DFT results

When AsSI in C2/m (on the lattice of SbSI) is calculated with rVV10, the softest optical mode frequency at q = 0 (negative if unstable) is -88.46 cm^-1.
When MoS4Zr in Pm (+3% biaxial strain in the (001) plane, other dimensions held) is calculated with r2SCAN+D3(BJ) (remark: without LO-TO splitting), the highest-frequency Γ mode without LO–TO splitting is 379 cm^-1.
When a single arsenic impurity atom in AlHf3N in Cmcm is calculated with DFT (r2SCAN) (remark: it replaces Al; with a chemical potential of -1.05 eV for the replaced atom), the solution energy referenced to the solute's elemental chemical potential is -2.27 eV.
When Cl8Co2RbRh in R-3 is calculated with r2SCAN+U+rVV10, the ΔHf is -1.14 eV atom⁻¹.
We ran DFT (r2SCAN) on monoclinic wolframite-type copper(II) tungstate in P2/c and found that its root-mean-square displacement of oxygen atoms along a at 298 K is 0.081 Å, its O rms displacement from equilibrium along b, ⟨u_b²⟩^(1/2), at 298 K is 0.077 Å and its root mean square atomic displacement (O, ∥ c, 298 K) is 0.083 Å.
We ran r2SCAN+rVV10 on the (10-11) surface of Eu3As2S8 in R-3c (ending in S over As, from the bulk band edges) and found that its E_vac − E_VBM is 4.74 eV.
We ran DFT (r2SCAN) on Ba3Ga2Zn9 in Immm and found that its imaginary part of the interband dielectric function at 3 eV is 15 and its imaginary part of the interband dielectric function at 5 eV is 3.2.
When YCo3C in Pm-3m is calculated with DFT (r2SCAN), the Drude plasma energy ħΩ_p is 2.90 eV, the Fermi velocity vF (rms) is 3.24 ×10⁵ m/s, the ρ·λ is 21.4 ×10⁻¹⁶ Ω m² and the spin polarization of the current is 21 %.
When an interstitial zinc atom (Zn_i) in alpha-trisilicon tetranitride is calculated with r2SCAN with HSE06 band edges (remark: further charges may be stable), the E(+1/+2) - E_VBM is 2.73 eV, the E_CBM - E(+1/+2) is 3.41 eV, the E(0/+1) - E_VBM is 3.47 eV, the E_CBM - E(0/+1) is 2.66 eV, the E(−2/0) - E_VBM is 5.51 eV and the E_CBM - E(−2/0) is 0.62 eV.
When AlCaO5Ta in P21/c is calculated with hybrid DFT (HSE06), the theoretical Eg is 5.58 eV.
When Cd3MgS2Se2 in R3m (2 + 2 superlattice) is calculated with r2SCAN+D4, the hole conductivity effective mass (directional harmonic mean) is 0.413 m_0.
When MnO6PdPt in P312 is calculated with r2SCAN+rVV10, the effective mass of electrons is 1.06 m_0.
When sulvanite Cu3S4V in P-43m (at 300 K) is calculated with DFT (r2SCAN), the Λ_median of heat-carrying phonons is 120 nm, the median phonon group velocity (heat-carrying modes) is 2.3 km s⁻¹ and the median heat-carrier lifetime is 49 ps.
We ran MACE-MPA-0+D3(BJ) (machine-learned potential) on Be4S3Te in Pm and found that its bulk modulus K is 33 GPa.
When CoN3Sr3 in P63/m is calculated with DFT (r2SCAN), the single-axis rms displacement u_rms (Sr, 298 K) is 0.088 Å, the single-axis rms displacement u_rms (Co, 298 K) is 0.080 Å and the single-axis rms displacement u_rms (N, 298 K) is 0.093 Å.
We ran DFT (r2SCAN) on AlCuSSe in Cc and found that its ΔHf is -0.86 eV atom⁻¹.
When B6Hf2W in P6/mmm is calculated with DFT (r2SCAN), the Hf 5d electron count per atom (filled states) is 3.1, the occupied Hf 5d band centre relative to EF is -4.86 eV, the W 5d electron count per atom (filled states) is 4.8, the occupied W 5d band centre relative to EF is -4.15 eV, the B 2p electron count per atom (filled states) is 2.5 and the occupied B 2p band centre relative to EF is -6.11 eV.
When IrMn2Ru in P4/mmm is calculated with DFT (r2SCAN), the largest spin magnetic moment in an atom-centered sphere is 3.38 Bohr magnetons, the avg. spin splitting (VBM − 1 eV to VBM) is 0.145 eV, the mean spin-splitting energy over the first 1 eV of the unoccupied bands is 0.11 eV and the total energy of the lowest non-AM ordering minus that of the lowest AM ordering is 13 meV per magnetic atom.
We ran DFT (r2SCAN) on Ca2Ir4Ge3As in P-4m2 (remark: metallic, and in good metals electrons carry most of the heat) and found that its bulk-to-shear modulus ratio is 3.54, its speed of longitudinal sound waves is 4.42 km s⁻¹, its transverse wave speed cT is 2.00 km s⁻¹, its mean sound speed is 2.26 km s⁻¹, its Debye temperature TD is 256 K and its lower limit of lattice thermal conductivity is 0.68 W/mK.
When BaCoF5 in C2/m is calculated with r2SCAN+U, the bulk-to-shear modulus ratio is 1.91, the speed of longitudinal sound waves is 4.55 km s⁻¹, the transverse wave speed cT is 2.53 km s⁻¹, the mean sound speed is 2.82 km s⁻¹, the Debye temperature TD is 350 K and the lower limit of lattice thermal conductivity is 0.93 W/mK.
We ran DFT (r2SCAN) on AgBeF5Sr in Cmcm and found that its Ag 4d electron count per atom (filled states) is 9.9, its Ag 4d-band center vs. VBM (occupied states) is -1.36 eV, its F 2p electron count per atom (filled states) is 5.7 and its F 2p-band center vs. VBM (occupied states) is -4.28 eV.
When the α-platinum(IV) oxide(10-12) surface in P63mc is calculated with r2SCAN+rVV10 (remark: may be polar), the surface energy is 1.97 J/m^2.
We ran DFT (r2SCAN) on Li3Ce2YSe6 in C2/m and found that its average partial charge on lithium by Bader partitioning is 0.91 e, its average partial charge on cerium by Bader partitioning is 1.80 e, its average partial charge on yttrium by Bader partitioning is 1.96 e and its average partial charge on selenium by Bader partitioning is -1.38 e.
We ran LAK on AuPd in I41/amd and found that its mean atomic volume is 17.7 Å^3/atom.